DFT results

compound & space group & theory & result \\
\hline
TlCuMnCl$_{6}$ & C2 & r²SCAN+U+rVV10 & unit cell volume (Z = 2) 472.1 Å³ \\
CoNi$_{3}$ & Cmmm & GGA-PBEsol & volume of the conventional unit cell (Z = 2) 82.96 Å³; volume per atom 10.37 Å³ \\
TiAg3 & P63/mmc & AM05 & unit-cell volume (8 atoms) 133.1 Å³ \\
Ti$_{2}$CrZn & P4/mmm & SCAN & cell volume (Z = 1) 58.07 Å³ \\
Cu$_{2}$CaSiS$_{3}$Se & Cm & r2SCAN meta-GGA & cell volume (Z = 2) 325.8 Å³; volume per atom 20.36 Å³ \\
LiAl(CO3)2 & I-42d & HSE06 hybrid DFT & cell volume V (Z = 4) 491.6 Å³ \\
AlTe & Fm-3m & DFT-LDA & volume of the unit cell 189.4 Å³; number of formula units Z 4; volume per atom 23.68 Å³ \\
CsTbS$_{2}$ & R$\bar{3}$m & GGA-PBEsol & volume of the unit cell (hexagonal axes) 339.2 Å³; number of formula units Z 3; volume per atom 28.27 Å³ \\
VTaC$_{2}$ & C2/m & PET-MAD-S 1.6 (machine-learned potential) & cell volume V (Z = 6) 241.8 Å³ \\
Li$_{2}$BeSiTe$_{4}$ & Fmm2 & r2SCAN meta-GGA & cell volume V 870.1 Å³; number of atoms in the cell 32 \\
NaCuGaBO$_{4}$ & I$\bar{4}$ & GGA-PBEsol & cell volume V (16 atoms) 159.9 Å³; volume per atom 9.995 Å³ \\
ruthenium tetraphosphide & C222$_{1}$ & r2SCAN meta-GGA & conventional cell volume (Z = 4) 310.6 Å³ \\